Calculated properties

compound  symmetry  theory  result
ordered Zr0.5Ti0.5GeO4  Immm, #71  PET-OMat-S (machine-learned potential)  cell volume V (24 atoms) 261.0 Å³
monoclinic B2S3  P21/c  r²SCAN  conventional cell volume 850.8 Å³; number of formula units Z 8; volume per atom 21.27 Å³
CaB2SnO6  R-3, #148  r²SCAN  unit cell volume (hexagonal axes, 30 atoms) 330.5 Å³; volume per atom 11.02 Å³
VSe4  C2/c, #15  LDA  cell volume (40 atoms) 851.7 Å³
BAlN2  P-4m2, #115  PBEsol  unit cell volume 32.22 Å³; number of atoms in the cell 4; volume per atom 8.056 Å³
W8NbMo  P-1, #2  PBEsol  unit cell volume (Z = 1) 157.9 Å³
ZrC  P6_3/mmc, #194  PBE  conventional cell volume 61.65 Å³; number of atoms in the cell 4
Sc3Sb2Se  Immm, #71  PBEsol  unit cell volume (12 atoms) 274.2 Å³
Zr2AlB6  R-3m, #166  r²SCAN  unit cell volume (hexagonal axes) 264.6 Å³; number of atoms in the cell 27
γ-TiAl  -  EAM (force field)  unit-cell volume (2 atoms) 33.46 Å³
PdSb2  Fm-3m, #225  r²SCAN  volume of the conventional unit cell (Z = 4) 286.5 Å³
MoCo  P4/mmm  PBE  unit cell volume (Z = 3) 80.23 Å³; volume per atom 13.37 Å³
PuPd8  I4/mmm, #139  r²SCAN  volume of the conventional unit cell 288.2 Å³; number of atoms in the cell 18
PtHgPb4  I422, #97  PET-OMat-S (machine-learned potential)  conventional cell volume (12 atoms) 328.1 Å³
Mg3Zn3S2Te2Se2  Cm, #8  vdW-DF2  volume of the conventional unit cell 661.9 Å³; number of formula units Z 2
ZnFeInO4  P2_1/m, #11  r2SCAN+U  cell volume V 166.3 Å³; number of formula units Z 2